Simulation summary

Crystal, Space group, Functional, Remark, Result
orthorhombic Al24CaO36, "Amm2, orthorhombic", hybrid DFT (HSE06), -, unit cell volume 1198 Å³; number of formula units Z 2
monoclinic VMn2S4, "C2/m, monoclinic", r2SCAN+rVV10, -, volume of the unit cell 2451 Å³; number of formula units Z 20
monoclinic Mo8V2Ge3Si3, "C2, monoclinic", PET-OMat-S (machine-learned potential), -, cell volume V 463.5 Å³; number of formula units Z 2; volume per atom 14.49 Å³
tetragonal Fe2Ba3S6, "I4/mmm, tetragonal", PET-OMat-S (machine-learned potential), not the ground state, conventional cell volume (Z = 2) 560.3 Å³; volume per atom 25.47 Å³
triclinic RuScMg2O6, "P-1, triclinic", DFT (r2SCAN), -, unit-cell volume 218.6 Å³; number of atoms in the cell 20
cubic Ga4Mn, "Im-3m, cubic", PET-OMat-S (machine-learned potential), -, volume of the unit cell 176.6 Å³; number of formula units Z 2
monoclinic zinc metastannate, "P2/c, monoclinic", DFT (r2SCAN), -, unit cell volume (Z = 4) 222.4 Å³
trigonal Al2Ga2AsSb3, "P3m1, trigonal", DFT (r2SCAN), -, unit cell volume 221.3 Å³; number of formula units Z 1
rhombohedral ScKSeTe, "R3m, rhombohedral", hybrid DFT (HSE06), -, "volume of the conventional unit cell (hexagonal axes, Z = 3) 351.0 Å³; volume per atom 29.25 Å³"
orthorhombic SnCd2GeAs4, "Fmm2, orthorhombic", DFT (r2SCAN), -, cell volume 859.2 Å³; number of formula units Z 4; volume per atom 26.85 Å³
CrNbO4, C2/m, DFT (r2SCAN), -, volume of the unit cell 298.8 Å³; number of atoms in the cell 24; volume per atom 12.45 Å³
LiLuSe2, R-3m, DFT (r2SCAN), -, cell volume V (hexagonal axes) 267.2 Å³; number of formula units Z 3; volume per atom 22.27 Å³
trigonal SrSbBiO6, "P312, trigonal", AM05, -, unit-cell volume 139.2 Å³; number of atoms in the cell 9
tetragonal Ni3Pt3P2, "P-4m2, tetragonal", vdW-DF-C09, -, unit-cell volume 102.6 Å³; number of atoms in the cell 8
orthorhombic carbon tetrafluoride, "Fdd2, orthorhombic", r2SCAN+D3(BJ), -, conventional cell volume (Z = 8) 501.8 Å³
rhombohedral ScLaP2, "R-3m, rhombohedral", DFT (r2SCAN), -, cell volume (hexagonal axes) 277.7 Å³; number of atoms in the cell 12